First-principles data

Compound	Space group	Theory	Result
HgZn₄Te₅	R3m	HSE06+D3	volume of the conventional unit cell (hexagonal axes, 30 atoms) 861.6 Å³; volume per atom 28.72 Å³
CaAl₂O₄	P2₁/m	DFT-r2SCAN	unit cell volume 144.2 Å³; number of formula units Z 2; volume per atom 10.30 Å³
CdZnSSe	P3m1	PBE+D3(BJ)	unit cell volume 97.17 Å³; number of atoms in the cell 4
Rb₂ScGaI₆	R3̄	r2SCAN+rVV10	cell volume V (hexagonal axes, 30 atoms) 1238 Å³; volume per atom 41.25 Å³
Lu₆Os₆Ga₁₆Si	R3m	DFT-r2SCAN	volume of the unit cell (hexagonal axes, Z = 3) 1512 Å³
Zn₂AsBr	I4̄2d	rev-vdW-DF2	unit cell volume 406.3 Å³; number of atoms in the cell 16
Rh2MnGe	I4/mmm	DFT-r2SCAN	conventional cell volume (16 atoms) 221.0 Å³
BaRh₂Si	R3̄m	MACE-MPA-0 (machine-learned potential)	cell volume (hexagonal axes, 12 atoms) 268.8 Å³
SiO₂	P6₂22	MACE-MPA-0 (machine-learned potential)	unit cell volume 125.9 Å³; number of atoms in the cell 9
SrCd₂Hg₆	Immm	DFT-PBEsol	volume of the unit cell 444.1 Å³; number of formula units Z 2
TlAlSe2	I4/mcm	r2SCAN+rVV10	cell volume V 413.8 Å³; number of atoms in the cell 16; volume per atom 25.86 Å³
Pd₃Sb	Pm3̄m	MS-PBEl	unit cell volume (Z = 1) 64.07 Å³